DFT results

* YAuAl3 (space group I4mm): r²SCAN computed E_gap 0.0 eV
* NaCuBrI (space group P3m1): GW (G0W0@HSE06) computed E_gap 3.4 eV
* La2FeZnO6 (space group R-3): r²SCAN computed E_gap 0.0 eV
* Na2Cu2PuS4 (space group C2/m): HSE06 computed E_gap 1.0 eV
* TaNb2Si2 (space group P4/mbm): PBEsol+DMFT computed E_gap 0.0 eV
* YBi3Ti3O12 (space group Pc): HSE06 computed E_gap 3.9 eV
* AuCd (space group R-3m), at the lattice parameters of AuAg: HSE06 computed E_gap 0.0 eV
* Zr2PbC MAX phase: HSE06 computed E_gap 0.0 eV
* Ca3NiAl3Sn2 (space group P-62m): r²SCAN computed E_gap 0.0 eV
* Sc2NbZn (space group P4/mmm), (100) in-plane biaxial strain of -3.6%, no out-of-plane cell relaxation: TPSS computed E_gap 0.0 eV
* CaCoGe (space group P4/nmm), at p = 3 GPa: PBEsol computed E_gap 0.0 eV
* P2S7 (space group P-1): PBE0 computed E_gap 3.5 eV